Calculated properties

Formula, Space group, Case, Functional, Remark, Result
Ga7AlP8, F-43m, "Mg on Ga's site, site 24g at 0.0 0.25 0.25, in the growth that favours it most", r2SCAN with HSE06 band edges, -, midgap formation energy 0.43 eV
cubic Co4 Mn1 Nb1, "F-43m, No. 216", -, PBEsol, -, EPC constant λ for minority-spin electrons 0.68; spin-resolved λ_tr for the minority channel 0.70
CaTeO4, P2/c, -, r2SCAN shifted to the HSE06 gap, -, photon energy at which the direct absorption coefficient reaches 1 μm⁻¹ 4.29 eV; computed absorption onset relative to the band gap 0.46 eV; photon energy at which the direct absorption coefficient reaches 10 μm⁻¹ 4.81 eV; direct absorption coefficient at 589 nm 0.00 per μm; limiting efficiency of a 0.5-micrometre-thick solar cell based on the direct absorption spectrum 0.0 %
monoclinic Bi1 Ga1 In2 S6, "Cm, No. 8", -, HSE06+D3(BJ), -, computed band gap E_g 2.15 eV
monoclinic Cl6 Cr1 In1, "C2, No. 5", -, r2SCAN+U+rVV10, -, average self-force constant of In 169 N/m; average self-force constant of Cr 226 N/m; average self-force constant of Cl 93 N/m
tetragonal Ga2 Mn1 Zn1, "P4/mmm, No. 123", -, r²SCAN, -, V_zz(Mn) 0.58 ×10²¹ V/m²; Mn-site field-gradient asymmetry parameter 0.00; magnitude of C_Q(Mn) 4.66 MHz; highest nuclear quadrupole resonance frequency of manganese 1.40 MHz; V_zz(Zn) 2.13 ×10²¹ V/m²; Zn-site field-gradient asymmetry parameter 0.00
AgReCl6, R-3, -, r²SCAN, -, "resistivity × MFP, worst axis 68.9 ×10⁻¹⁶ Ω m²; degree of transport spin polarisation 100 %"
triclinic C12H16CuN2O8, "P-1, No. 2", -, r2SCAN+rVV10, -, E_hull 165 meV atom⁻¹; atomization energy per atom 4.78 eV per atom; crystallographic density D_x 1.90 g cm⁻³
Y6Ir2O, P21/c, "(001) surface, ending in half a plane of O over 2 Y", r²SCAN, -, work function φ 2.86 eV
hexagonal Ga1 Lu1 O3, "P63cm, No. 185", (21-30) slab, r²SCAN, -, surface energy γ 1.17 J m-2
Li4U3NpS8, R-3m, -, r²SCAN, -, computed E_gap with SO coupling 0.00 eV
orthorhombic Co1 La3 Sr1, "Cmmm, No. 65", -, r²SCAN, -, real dielectric function ε_1(633 nm) -2.7; imaginary part of the relative permittivity at 633 nm 18
Fe2Nb2O7, C2/m, -, r2SCAN+U, -, average atomic basin volume of iron from Bader analysis 10.7 Å3; average atomic basin volume of niobium from Bader analysis 10.4 Å3; average atomic basin volume of oxygen from Bader analysis 15.7 Å3
tetragonal Mo3 Nb1 Ta2, "P4/mmm, No. 123", "(1 1 0) slab, 4.5 Å thin film", HSE06, -, density of electronic states g(E) within roughly 0.2 eV on either side of the Fermi level 0.924 states/eV per atom
La3Co3Cu, Cmcm, -, r²SCAN, -, electronic DOS at the Fermi energy 0.60 per eV per atom
Ce2Mn3Cu9P7, P-6, -, r²SCAN, -, magnetic moment per atom 0.00 μ_B/atom
tetragonal Mo2N, -, "neutral Mo vacancy (VMo), molybdenum chemical potential at its upper limit", r²SCAN, -, defect formation energy without geometry optimisation 1.36 eV; net moment change 0.0 μ_B
tetragonal Bi1 Mn1 O8 Pa2, "I-4, No. 82", -, r2SCAN shifted to the HSE06 gap, -, refractive index perpendicular to the c axis at 589 nm 2.62; refractive index n_c at 589 nm 2.48
Cs2RbMgI5, Immm, -, r2SCAN+rVV10, -, m_e* 0.41 m_e
monoclinic Ag1 Au1 Cl4, "C2/m, No. 12", "uniaxial strain ∥ [001]: +4.5%, transverse dimensions constant", rev-vdW-DF2, -, computed band gap E_g 0.47 eV
monoclinic Rh2 Sc1 Zr6, "C2/m, No. 12", -, r²SCAN, -, mean atomic volume 20.6 Å^3/atom
amorphous In0.62Hf0.3Sn0.08O1.69, -, -, r2SCAN+rVV10, a learned potential made the glass; this method failed its lab check; its conductivities tend to be low, Allen-Feldman thermal conductivity at 600 K 0.941 W m-1 K-1
tetragonal Au5 Ca4 In1, "P4/mmm, No. 123", -, r²SCAN, -, calcium 3d density of states at the Fermi energy per eV per calcium atom 0.58; gold 5d density of states at the Fermi energy per eV per gold atom 0.055; indium 5s density of states at the Fermi energy per eV per indium atom 0.14; indium 5p density of states at the Fermi energy per eV per indium atom 0.62
monoclinic Cu1 Se3 Sn1 Y1, "P21/m, No. 11", -, r2SCAN shifted to the HSE06 gap, -, RI at 589 nm (along b) 3.33; refractive index at 589 nm for light polarized at 5° to a 3.38; refractive index n for 589 nm light polarised almost normal to the a–b plane 3.42